Calculated properties

formula, symmetry, system, method, remark, result
SrZnSn, P63/mmc, negative charge carriers (e⁻), HSE06 + spin-orbit coupling, -, peak thermoelectric power factor per relaxation time at 300 K 20 ×10¹⁰ W/(m K² s); peak thermoelectric power factor per relaxation time at 600 K 57 ×10¹⁰ W/(m K² s); peak thermoelectric power factor per relaxation time at 900 K 79 ×10¹⁰ W/(m K² s)
Bi4GeS7, Cm, electrons, r2SCAN + spin-orbit coupling, "The undoped crystal's own electrons and holes change the coefficient by 10 μV/K or more up to 10¹⁹ per cm³ at 600 K and up to 10¹⁹ at 900 K, and the second set's often at heavier doping and lower temperature too. Those values hang on the gap, and on giving electrons and holes the same relaxation time. r2SCAN usually makes a gap too narrow. HSE06 gives these bands a gap of 0.56 eV", maximum power factor per unit relaxation time (PF/τ) for Seebeck magnitudes ≥ 100 μV/K at 900 K 10 ×10¹⁰ W/(m K² s)
In2GeTe, I-42d, p-type conduction, HSE06 + spin-orbit coupling, -, peak thermoelectric power factor per relaxation time at 300 K 5.5 ×10¹⁰ W/(m K² s); peak thermoelectric power factor per relaxation time at 600 K 20 ×10¹⁰ W/(m K² s); peak thermoelectric power factor per relaxation time at 900 K 39 ×10¹⁰ W/(m K² s)
cinnabar-type HgSe, P3221, electrons, r2SCAN + spin-orbit coupling, "The undoped crystal's own electrons and holes change the coefficient by 10 μV/K or more up to 10¹⁸ per cm³ at 900 K, and the second set's often at heavier doping and lower temperature too. Those values hang on the gap, and on giving electrons and holes the same relaxation time. r2SCAN usually makes a gap too narrow. HSE06 gives these bands a gap of 1.40 eV", peak thermoelectric power factor per relaxation time at 300 K 6.0 ×10¹⁰ W/(m K² s); peak thermoelectric power factor per relaxation time at 600 K 20 ×10¹⁰ W/(m K² s)
vacancy-ordered double perovskite cesium tellurium iodide, -, negative charge carriers (e⁻), r2SCAN + spin-orbit coupling, -, peak thermoelectric power factor per relaxation time at 300 K 8.7 ×10¹⁰ W/(m K² s); peak thermoelectric power factor per relaxation time at 600 K 22 ×10¹⁰ W/(m K² s); peak thermoelectric power factor per relaxation time at 900 K 33 ×10¹⁰ W/(m K² s)
Ba8Bi4O17, P1, negative charge carriers (e⁻), r2SCAN + spin-orbit coupling, "The undoped crystal's own electrons and holes change the coefficient by 10 μV/K or more up to 10¹⁸ per cm³ at 900 K, and the second set's often at heavier doping and lower temperature too. Those values hang on the gap, and on giving electrons and holes the same relaxation time. r2SCAN usually makes a gap too narrow. HSE06 gives these bands a gap of 1.60 eV", peak thermoelectric power factor per relaxation time at 300 K 6.6 ×10¹⁰ W/(m K² s); peak thermoelectric power factor per relaxation time at 600 K 16 ×10¹⁰ W/(m K² s); peak thermoelectric power factor per relaxation time at 900 K 21 ×10¹⁰ W/(m K² s)
ordered In0.5Ga0.5N, I-42d, p-type conduction, r2SCAN + spin-orbit coupling, "The undoped crystal's own electrons and holes change the coefficient by 10 μV/K or more up to 10¹⁹ per cm³ at 900 K, and the second set's often at heavier doping and lower temperature too. Those values hang on the gap, and on giving electrons and holes the same relaxation time. r2SCAN usually makes a gap too narrow. HSE06 gives these bands a gap of 1.50 eV", peak thermoelectric power factor per relaxation time at 300 K 20 ×10¹⁰ W/(m K² s); peak thermoelectric power factor per relaxation time at 600 K 54 ×10¹⁰ W/(m K² s); peak thermoelectric power factor per relaxation time at 900 K 90 ×10¹⁰ W/(m K² s)
hexagonal dysprosium hydroxide, P63/m, negative charge carriers (e⁻), r2SCAN + spin-orbit coupling, -, peak thermoelectric power factor per relaxation time at 300 K 3.1 ×10¹⁰ W/(m K² s); peak thermoelectric power factor per relaxation time at 600 K 8.2 ×10¹⁰ W/(m K² s); peak thermoelectric power factor per relaxation time at 900 K 14 ×10¹⁰ W/(m K² s)